Calculated properties

r2SCAN+rVV10 run on K4NaAs2 (space group R-3m) finished: magnetic moment per atom = 0.00 μB/atom
r2SCAN meta-GGA run on InPaF6 (space group Cmme) finished: mean atomic volume = 17.8 Å^3/atom
PBEsol with the coupling to phonons run on ThSnPo (space group I4/mmm) finished: electronic specific heat coefficient γ = 1.76 mJ/(mol K²)
HSE06 hybrid DFT run on Cd2AsCl (space group P3m1), at 3 GPa finished: calculated bandgap energy = 0.00 eV